DFT results

[r2SCAN + SOC] C10H10ClNO4 in P2_1/m, monoclinic: r2SCAN gap with SOC = 3.18 eV
[r2SCAN + SOC] azane (NH3) in P2_13, cubic: r2SCAN gap with SOC = 5.14 eV
[r2SCAN + SOC] NaSn2F5 in P4_2/nbc, tetragonal: r2SCAN gap with SOC = 3.83 eV
[r2SCAN + SOC] K2CaSi2O5(CO3) in P6322: r2SCAN gap with SOC = 4.55 eV
[r2SCAN + SOC] Zr3O3N2 in Cm, monoclinic: r2SCAN gap with SOC = 3.19 eV
[r2SCAN + SOC] CaCl2·H2O in Pnma, orthorhombic: r2SCAN gap with SOC = 5.80 eV
[r2SCAN + SOC] Cu2C3N3H3I2 in Cmc2_1, orthorhombic: r2SCAN gap with SOC = 1.02 eV
[r2SCAN + SOC] SrAg2SnSeS3 in P1: r2SCAN gap with SOC = 0.44 eV
[r2SCAN + SOC] Cs2MgSiS4 in Fddd: r2SCAN gap with SOC = 3.85 eV
[r2SCAN + SOC] HgH2SeBr2 in Cmc2_1, orthorhombic: r2SCAN gap with SOC = 2.24 eV
[r2SCAN + SOC] Ba2(H2PO3)2(C2O4) in C2/c, monoclinic: r2SCAN gap with SOC = 4.11 eV
[r2SCAN + SOC] Ba3In2As4 in C2/m, monoclinic: r2SCAN gap with SOC = 0.22 eV
[r2SCAN + SOC] CH3O3 in P2_1/c, monoclinic: r2SCAN gap with SOC = 3.83 eV
[r2SCAN + SOC] FrK4F5 in C2/m: r2SCAN gap with SOC = 6.04 eV
[r2SCAN + SOC] aluminum monophosphide (AlP) in P4_2/mnm, tetragonal: r2SCAN gap with SOC = 2.16 eV; vs experimental value: AlP (F-43m): band gap 2.45 eV (300 K, indirect)
[r2SCAN + SOC] Cs2ZnCl4 in Pnma: r2SCAN gap with SOC = 5.40 eV